Calculated properties

Within hybrid DFT (HSE06), CuRh2ScB in P4/mmm is found to have a unit cell volume of 66.94 Å³, a number of atoms in the cell of 5 and a volume per atom of 13.39 Å³.
MoScO3 in R3c was studied in DFT (r2SCAN), where its volume of the conventional unit cell (hexagonal axes) equals 351.0 Å³ and its number of formula units Z equals 6.
Within DFT (r2SCAN), Y4Ag3Au2 in P-3m1 is found to have a unit cell volume of 205.4 Å³ and a number of formula units Z of 1.
AlB2-type UB2 was studied in PBE0, where its unit cell volume equals 33.45 Å³, its number of formula units Z equals 1 and its volume per atom equals 11.15 Å³.
Within optB88-vdW, RhRu in R-3m is found to have a cell volume V (hexagonal axes) of 84.30 Å³ and a number of atoms in the cell of 6.
Within GFN1-xTB (tight binding), AlGaIn2As4 in R3m is found to have a conventional cell volume (hexagonal axes, 24 atoms) of 589.3 Å³.
Within DFT-PBE, Cu3Ba2O4Br2 in I4/mmm is found to have a unit-cell volume of 471.0 Å³ and a number of atoms in the cell of 22.
GaPtHf4 in P4/mcc was studied in DFT (r2SCAN), where its cell volume V equals 236.5 Å³, its number of atoms in the cell equals 12 and its volume per atom equals 19.71 Å³.
L10 FeNi was studied in SevenNet-l3i5 (machine-learned potential), where its cell volume (Z = 1) equals 22.52 Å³.
CsK2H2F in Immm was studied in DFT-PBEsol, where its volume of the unit cell (Z = 2) equals 291.9 Å³.
MgGeNBi in P3m1 was studied in MACE-MPA-0 (machine-learned potential), where its cell volume (4 atoms) equals 90.41 Å³ and its volume per atom equals 22.60 Å³.
Within SevenNet-0 (machine-learned potential), A15 Nb3Al in Pm-3n is found to have a cell volume V of 141.4 Å³ and a number of atoms in the cell of 8.
Within AM05, Ag3CuBr4 in P-43m is found to have a volume of the unit cell of 225.0 Å³, a number of formula units Z of 1 and a volume per atom of 28.12 Å³.
Cu3SF in P-1 was studied in r2SCAN+rVV10, where its cell volume equals 146.7 Å³ and its number of formula units Z equals 2.
Within DFT (r2SCAN), Nb11In5O30 in R3m is found to have a cell volume V (hexagonal axes) of 2053 Å³ and a number of formula units Z of 3.
Within DFT-PBEsol, CoTe in P6_3/mmc is found to have a volume of the conventional unit cell of 66.83 Å³ and a number of atoms in the cell of 4.
RhTi2 in I4/mmm was studied in r2SCAN+rVV10, where its unit cell volume equals 90.54 Å³ and its number of atoms in the cell equals 6.
MgTeO3 in Pnma was studied in DFT (r2SCAN), where its volume of the conventional unit cell (Z = 4) equals 273.6 Å³.
Within MACE-MPA-0 (machine-learned potential), BAl4PSb4 in R3m is found to have a unit cell volume (hexagonal axes, 30 atoms) of 765.4 Å³.
SnLi2GeSe3S in Cm was studied in DFT-PBEsol, where its unit-cell volume equals 364.6 Å³ and its number of formula units Z equals 2.
Within CHGNet 0.3.0 (machine-learned potential), SnMn3 in P6_3/mmc is found to have a volume of the unit cell of 113.5 Å³ and a number of formula units Z of 2.
MnLiOTe in Pmma was studied in DFT (r2SCAN), where its cell volume (8 atoms) equals 141.4 Å³ and its volume per atom equals 17.67 Å³.
Within r2SCAN+rVV10, C6H21Cl3N2 in P2_1 is found to have a conventional cell volume of 598.4 Å³, a number of formula units Z of 2 and a volume per atom of 9.350 Å³.
Within hybrid DFT (HSE06), HfAs in P4/nmm is found to have a unit cell volume (Z = 2) of 78.39 Å³ and a volume per atom of 19.60 Å³.